Calculated properties

## indium phosphide (InP), point defect Sb_P, Δμ at the growth limit of lowest defect ΔH_f
r2SCAN+rVV10 with HSE06 band edges results
formation energy with Fermi level at valence band top (charge 0): 0.39 eV

## Li4Hg3Sb (I4/mmm)
r2SCAN+rVV10 results
bulk modulus: 34 GPa

## indium monotelluride (InTe) (R3m, rhombohedral), conduction-band electrons
r2SCAN + SOC results
remark: The undoped crystal's own electrons and holes change the coefficient by 10 μV/K or more up to 10¹⁸ per cm³ at 900 K, and the second set's often at heavier doping and lower temperature too. Those values hang on the gap, and on giving electrons and holes the same relaxation time. r2SCAN usually makes a gap too narrow. HSE06 gives these bands a gap of 0.90 eV
highest power factor over relaxation time (300 K): 8.8 ×10¹⁰ W/(m K² s)
highest power factor over relaxation time (600 K): 25 ×10¹⁰ W/(m K² s)
highest power factor over relaxation time (900 K): 46 ×10¹⁰ W/(m K² s)

## C21H23NO5S (P1, triclinic)
r2SCAN+rVV10 shifted to the HSE06 gap results
refractive index at long wavelengths: 1.71
electronic permittivity: 2.93
refractive index at 589 nm: 1.75
birefringence at long wavelengths: 0.106
birefringence at 589 nm: 0.126
Abbe number: 25

## Pd3Mg9Ba (C2/m, monoclinic)
r2SCAN meta-GGA results
nearest neighbours (Mg–Pd): 2.80 Å
nearest neighbours (Ba–Mg): 3.45 Å

## P21/m ZrS3(001) on F-43m GaAs(110)
r2SCAN+rVV10 with HSE06 band edges results
valence offset (film less substrate): -1.23 eV
conduction offset (film less substrate): -0.569 eV

## PtPdNi4 (C2/m, monoclinic)
r2SCAN meta-GGA results
elastic constant (C44): 83.8 GPa
elastic constant (C55): 67.0 GPa
elastic constant (C66): 97.7 GPa
elastic constant (C15): 31.8 GPa
elastic constant (C25): -24.2 GPa
elastic constant (C35): 1.1 GPa

## CoZr2P (Amm2, orthorhombic)
r2SCAN meta-GGA results
field gradient Vzz (Co): 1.12 ×10²¹ V/m²
field gradient's asymmetry (Co): 0.63
quadrupole coupling size (Co): 11.4 MHz
highest NQR line (Co): 2.34 MHz
field gradient Vzz (P): -1.16 ×10²¹ V/m²
field gradient's asymmetry (P): 0.64

## SnAl4Zn3Ca2 (P-4m2, tetragonal)
r2SCAN meta-GGA results
mean Bader charge (Ca): 1.37 e
mean Bader charge (Zn): -1.36 e
mean Bader charge (Al): 0.67 e
mean Bader charge (Sn): -1.36 e

## CaLaAl (P63/mmc)
r2SCAN meta-GGA results
electrons per atom (filled shells, La 5d): 2.6
band centre from the Fermi level (filled shells, La 5d): -1.29 eV
electrons per atom (filled shells, La 4f): 0.1
band centre from the Fermi level (filled shells, La 4f): -0.75 eV
electrons per atom (filled shells, Al 3p): 2.6
band centre from the Fermi level (filled shells, Al 3p): -1.08 eV

## ZrCoBi (F-43m), electrons
HSE06 + SOC results
highest power factor over relaxation time (300 K): 19 ×10¹⁰ W/(m K² s)
highest power factor over relaxation time (600 K): 53 ×10¹⁰ W/(m K² s)
highest power factor over relaxation time (900 K): 89 ×10¹⁰ W/(m K² s)

## AlCu2Sr (R3m, rhombohedral)
r2SCAN meta-GGA results
calculated band gap: 0.0 eV